Computed values

Pt5Zn4Ga intermetallic (P4/mmm); r2SCAN meta-GGA; occupation n_5d per Pt atom: 9.2; barycentre of the filled part of the Pt 5d band referenced to the Fermi energy: -3.67 eV; occupation n_3d per Zn atom: 10; barycentre of the filled part of the Zn 3d band referenced to the Fermi energy: -7.52 eV; occupation n_4s per Ga atom: 1.0; barycentre of the filled part of the Ga 4s band referenced to the Fermi energy: -8.53 eV
V5(PO4)2(P2O7)2 (P21/c); r²SCAN+U; mean net atomic charge of V from Bader analysis: 1.96 e; mean net atomic charge of P from Bader analysis: 3.89 e; mean net atomic charge of O from Bader analysis: -1.51 e
m-ZrO2, nearest-neighbor Ga_Zr–Y_Zr pair; r2SCAN meta-GGA (remark: the host may rearrange around Ga_Zr–Y_Zr(0)); metastable E(0/-) - E_VBM: 0.75 eV
titanium iron beryllium silicide (Ti3Fe3BeSi2) (P-62m); r2SCAN meta-GGA; mean atomic volume: 13 Å^3/atom
calcium lutetium oxide (CaLu2O4) (Pnma), 300 K; r2SCAN meta-GGA; percentage ratio of third-order to harmonic forces under classical thermal sampling: 15; % of heat-carrying phonon scattering from 4ph processes: 14; percentage of lattice thermal conductivity from wave-like tunnelling: 15
Ti10C9Bi (P3m1); r2SCAN meta-GGA; magnetization M: 0.0 μB/atom
Bi2SnSe4 (R-3m); HSE06 with spin–orbit coupling; undoped Seebeck coefficient at 300 K in the density-of-states scattering model: -328 μV/K; undoped Seebeck coefficient at 600 K in the density-of-states scattering model: -166 μV/K; undoped Seebeck coefficient at 900 K in the density-of-states scattering model: -107 μV/K
Ag2In2Te3Se (C2), temperature: 300; Boltzmann equation in PBEsol (remark: without scattering by electrons); PBEsol-BTE ⟨κ_lat⟩ at 300 K: 1.92 W m⁻¹ K⁻¹; PBEsol Boltzmann-transport lattice thermal conductivity κ_l along the lowest-κ direction at 300 K: 1.79 W m⁻¹ K⁻¹; ratio of highest to lowest directional lattice thermal conductivity at 300 K from the Boltzmann transport equation with PBEsol: 1.11
lanthanum cerium molybdenum oxide (LaCeMo2O8) (I-4); r²SCAN+U; absolute difference between majority- and minority-spin VBM energies: 2.94 eV; CBM offset between the two spin channels: 0.48 eV
neodymium bismuth oxide (Nd2BiO2) (I4/mmm); r2SCAN meta-GGA; imaginary dielectric function ε_2 (interband only) at 0.5 eV: 6.1; imaginary dielectric function ε_2 (interband only) at 0.75 eV: 1.4; imaginary dielectric function ε_2 (interband only) at 1 eV: 0.55; imaginary dielectric function ε_2 (interband only) at 1.25 eV: 0.26; imaginary dielectric function ε_2 (interband only) at 1.5 eV: 0.21; imaginary dielectric function ε_2 (interband only) at 2 eV: 0.13
cobalt chromium titanium oxide (CoCr2TiO6) (R3); r²SCAN+U; spontaneous magnetization: 0.35 T
BaYZn3GaO7 (P6_3mc); r2SCAN meta-GGA; formation energy relative to the convex hull: 0.0 meV per atom; crystal binding energy relative to isolated atoms: 4.97 eV atom⁻¹; mass density: 5.60 g/cm3